First-principles data

formula, space group, method, result
Zr6Pd16Al7, Fm-3m, r²SCAN, energy above the ground-state hull 0.0 meV/atom; cohesive energy per atom 5.18 eV atom⁻¹; total density of states (TDOS) at EF 0.52 per eV per atom; band value of the electronic specific heat coefficient 35.4 mJ/(mol K²); volumetric mass density 8.66 g/cm^3
Sr2Si, P63/mmc, r²SCAN, energy above the ground-state hull 81 meV/atom; cohesive energy per atom 3.14 eV atom⁻¹; total density of states (TDOS) at EF 0.04 per eV per atom; band value of the electronic specific heat coefficient 0.30 mJ/(mol K²); volumetric mass density 3.55 g/cm^3
SrSc4Pt5, P4/mmm, r²SCAN, energy above the ground-state hull 13 meV/atom; cohesive energy per atom 5.85 eV atom⁻¹; total density of states (TDOS) at EF 0.48 per eV per atom; band value of the electronic specific heat coefficient 11.4 mJ/(mol K²); volumetric mass density 10.9 g/cm^3; formation energy per atom including spin-orbit coupling -1.190 eV atom⁻¹
Zr3Co8Ir, R3m, r²SCAN, energy above the ground-state hull 72 meV/atom; cohesive energy per atom 5.42 eV atom⁻¹; total density of states (TDOS) at EF 0.72 per eV per atom; band value of the electronic specific heat coefficient 20.3 mJ/(mol K²); volumetric mass density 9.63 g/cm^3; formation energy per atom including spin-orbit coupling -0.248 eV atom⁻¹
V2CuAl, P4/mmm, r²SCAN, energy above the ground-state hull 17 meV/atom; cohesive energy per atom 4.44 eV atom⁻¹; total density of states (TDOS) at EF 0.45 per eV per atom; band value of the electronic specific heat coefficient 4.28 mJ/(mol K²); volumetric mass density 5.92 g/cm^3
Sr2Pt3Sn4Ge, P-4m2, r²SCAN, energy above the ground-state hull 43 meV/atom; cohesive energy per atom 4.48 eV atom⁻¹; total density of states (TDOS) at EF 0.37 per eV per atom; band value of the electronic specific heat coefficient 8.8 mJ/(mol K²); volumetric mass density 9.16 g/cm^3; formation energy per atom including spin-orbit coupling -0.702 eV atom⁻¹
Co3GaGe2, P6/mmm, r²SCAN, energy above the ground-state hull 10 meV/atom; cohesive energy per atom 4.25 eV atom⁻¹; total density of states (TDOS) at EF 0.34 per eV per atom; band value of the electronic specific heat coefficient 4.86 mJ/(mol K²); volumetric mass density 7.90 g/cm^3
Ti2TaSb, Ama2, r²SCAN, energy above the ground-state hull 83 meV/atom; cohesive energy per atom 5.30 eV atom⁻¹; total density of states (TDOS) at EF 0.84 per eV per atom; band value of the electronic specific heat coefficient 7.92 mJ/(mol K²); volumetric mass density 9.22 g/cm^3; formation energy per atom including spin-orbit coupling -0.330 eV atom⁻¹
La4Sb2PSe, P2/m, r²SCAN+rVV10, energy above the ground-state hull 31 meV/atom; cohesive energy per atom 5.39 eV atom⁻¹; total density of states (TDOS) at EF 0.29 per eV per atom; band value of the electronic specific heat coefficient 5.44 mJ/(mol K²); volumetric mass density 6.05 g/cm^3; formation energy per atom including spin-orbit coupling -1.795 eV atom⁻¹
BaCa2LaIn4, R-3m, r²SCAN, energy above the ground-state hull 38 meV/atom; cohesive energy per atom 3.03 eV atom⁻¹; total density of states (TDOS) at EF 0.57 per eV per atom; band value of the electronic specific heat coefficient 10.80 mJ/(mol K²); volumetric mass density 5.35 g/cm^3
BaIr2Al2, P4/nmm, r²SCAN, energy above the ground-state hull 166 meV/atom; cohesive energy per atom 5.36 eV atom⁻¹; total density of states (TDOS) at EF 0.43 per eV per atom; band value of the electronic specific heat coefficient 5.05 mJ/(mol K²); volumetric mass density 9.51 g/cm^3; formation energy per atom including spin-orbit coupling -0.639 eV atom⁻¹
Ba2PdGa5, Cmcm, r²SCAN, energy above the ground-state hull 81 meV/atom; cohesive energy per atom 3.32 eV atom⁻¹; total density of states (TDOS) at EF 0.31 per eV per atom; band value of the electronic specific heat coefficient 5.84 mJ/(mol K²); volumetric mass density 6.37 g/cm^3
EuThGe2O7, C2, r²SCAN, energy above the ground-state hull 64 meV/atom; cohesive energy per atom 5.97 eV atom⁻¹; total density of states (TDOS) at EF 0.13 per eV per atom; band value of the electronic specific heat coefficient 3.3 mJ/(mol K²); volumetric mass density 6.19 g/cm^3; formation energy per atom including spin-orbit coupling -2.720 eV atom⁻¹
Mg4Pt15Zn, P4/mmm, r²SCAN, energy above the ground-state hull 0.0 meV/atom; cohesive energy per atom 5.25 eV atom⁻¹; total density of states (TDOS) at EF 0.93 per eV per atom; band value of the electronic specific heat coefficient 44.0 mJ/(mol K²); volumetric mass density 17.01 g/cm^3; formation energy per atom including spin-orbit coupling -0.545 eV atom⁻¹
Sc11Cu4In9, Cmmm, r²SCAN, energy above the ground-state hull 6 meV/atom; cohesive energy per atom 3.89 eV atom⁻¹; total density of states (TDOS) at EF 0.55 per eV per atom; band value of the electronic specific heat coefficient 31.0 mJ/(mol K²); volumetric mass density 6.02 g/cm^3
Sr2MgPt3Si4, P-4m2, r²SCAN, energy above the ground-state hull 61 meV/atom; cohesive energy per atom 4.94 eV atom⁻¹; total density of states (TDOS) at EF 0.38 per eV per atom; band value of the electronic specific heat coefficient 9.1 mJ/(mol K²); volumetric mass density 7.87 g/cm^3; formation energy per atom including spin-orbit coupling -0.830 eV atom⁻¹
YNb2Pd9, P4/mmm, r²SCAN, energy above the ground-state hull 62 meV/atom; cohesive energy per atom 5.02 eV atom⁻¹; total density of states (TDOS) at EF 0.63 per eV per atom; band value of the electronic specific heat coefficient 17.9 mJ/(mol K²); volumetric mass density 10.72 g/cm^3
CaLaP, I4/mmm, r²SCAN+rVV10, energy above the ground-state hull 100 meV/atom; cohesive energy per atom 4.44 eV atom⁻¹; total density of states (TDOS) at EF 0.71 per eV per atom; band value of the electronic specific heat coefficient 5.01 mJ/(mol K²); volumetric mass density 4.44 g/cm^3
Mg2In4Bi3, P-1, r²SCAN+rVV10, energy above the ground-state hull 102 meV/atom; cohesive energy per atom 2.46 eV atom⁻¹; total density of states (TDOS) at EF 0.39 per eV per atom; band value of the electronic specific heat coefficient 8.37 mJ/(mol K²); volumetric mass density 7.54 g/cm^3; formation energy per atom including spin-orbit coupling -0.025 eV atom⁻¹
Li2ScPaSe4, P2/m, r²SCAN, energy above the ground-state hull 36 meV/atom; cohesive energy per atom 4.60 eV atom⁻¹; total density of states (TDOS) at EF 0.37 per eV per atom; band value of the electronic specific heat coefficient 6.88 mJ/(mol K²); volumetric mass density 5.68 g/cm^3; formation energy per atom including spin-orbit coupling -1.645 eV atom⁻¹
ScCrC2, P6_3/mmc, r²SCAN, energy above the ground-state hull 1 meV/atom; cohesive energy per atom 6.07 eV atom⁻¹; total density of states (TDOS) at EF 0.37 per eV per atom; band value of the electronic specific heat coefficient 3.48 mJ/(mol K²); volumetric mass density 4.83 g/cm^3
ZrAsSe, Immm, r²SCAN, energy above the ground-state hull 0.0 meV/atom; cohesive energy per atom 4.97 eV atom⁻¹; total density of states (TDOS) at EF 0.13 per eV per atom; band value of the electronic specific heat coefficient 0.96 mJ/(mol K²); volumetric mass density 6.57 g/cm^3
Y9In3N2, P-3m1, r²SCAN, energy above the ground-state hull 41 meV/atom; cohesive energy per atom 4.75 eV atom⁻¹; total density of states (TDOS) at EF 0.63 per eV per atom; band value of the electronic specific heat coefficient 21.0 mJ/(mol K²); volumetric mass density 5.71 g/cm^3
Zr2Ni2Sb, P4/mbm, r²SCAN, energy above the ground-state hull 42 meV/atom; cohesive energy per atom 5.25 eV atom⁻¹; total density of states (TDOS) at EF 0.41 per eV per atom; band value of the electronic specific heat coefficient 4.80 mJ/(mol K²); volumetric mass density 8.16 g/cm^3; formation energy per atom including spin-orbit coupling -0.601 eV atom⁻¹